{"compound": "Cu3Se2", "space_group": "P-421m", "method": "DFT-r2SCAN", "volume of the unit cell (10 atoms) [Å³]": 173.0}
{"compound": "V₂CSb", "space_group": "P6₃/mmc", "method": "DFT-PBEsol", "volume of the unit cell [Å³]": 105.6, "number of atoms in the cell": 8}
{"compound": "AgHg2GaS2Se2", "space_group": "Cm", "method": "DFT-HSE06", "volume of the unit cell [Å³]": 410.7, "number of formula units Z": 2, "volume per atom [Å³]": 25.67}
{"compound": "TbNi₂BeB₅", "space_group": "Imm2", "method": "DFT-r2SCAN", "volume of the unit cell [Å³]": 168.5, "number of formula units Z": 2}
{"compound": "sinoite (disilicon dinitride oxide)", "method": "DFT-PBE", "volume of the unit cell [Å³]": 245.6, "number of formula units Z": 4, "volume per atom [Å³]": 12.28}
{"compound": "Cu₃TiTa₃O₁₁", "space_group": "R-3c", "method": "r2SCAN+U", "volume of the unit cell (hexagonal axes) [Å³]": 1236, "number of formula units Z": 6, "volume per atom [Å³]": 11.44}
{"compound": "Zr₂MoAu", "space_group": "P4/mmm", "method": "OFR2", "volume of the unit cell (Z = 1) [Å³]": 75.28, "volume per atom [Å³]": 18.82}
{"compound": "WTiO₄", "space_group": "P2₁", "method": "MACE-MPA-0 (machine-learned potential)", "volume of the unit cell [Å³]": 129.6, "number of atoms in the cell": 12, "volume per atom [Å³]": 10.80}
{"compound": "Ta₅W₂", "space_group": "R-3m", "method": "PET-OMAD-S (machine-learned potential)", "volume of the unit cell (hexagonal axes, 21 atoms) [Å³]": 357.5}
{"compound": "MgCd₂Hg₂S₅", "space_group": "R3m", "method": "AM05", "volume of the unit cell (hexagonal axes) [Å³]": 745.8, "number of formula units Z": 3}
{"compound": "Al2InN3", "space_group": "P-3m1", "method": "PET-OMat-S (machine-learned potential)", "volume of the unit cell (Z = 1) [Å³]": 59.56, "volume per atom [Å³]": 9.926}
{"compound": "FeSi-type ruthenium monosilicide", "space_group": "P2₁3", "method": "SevenNet-0 (machine-learned potential)", "volume of the unit cell [Å³]": 103.7, "number of formula units Z": 4}
{"compound": "La₂MgSiN₄", "space_group": "P3₁21", "method": "r2SCAN+rVV10", "volume of the unit cell [Å³]": 352.1, "number of atoms in the cell": 24}
{"compound": "AgF₂H", "space_group": "R-3m", "method": "DFT-PBEsol", "volume of the unit cell (hexagonal axes, 12 atoms) [Å³]": 165.8}
{"compound": "TiPd₇", "space_group": "I4/mmm", "method": "PET-OMAD-S (machine-learned potential)", "volume of the unit cell [Å³]": 232.1, "number of formula units Z": 2}
{"compound": "UH₁₂C₈O₆", "space_group": "P-1", "method": "r2SCAN+rVV10", "volume of the unit cell [Å³]": 238.9, "number of atoms in the cell": 27}